layer of TiN (thickness 2 nm) with Sc and C atoms along the Σ = 5 (210) CSL boundaries by GGA-PBE → solution energy of copper 0.844 eV, migration barrier of copper 0.853 eV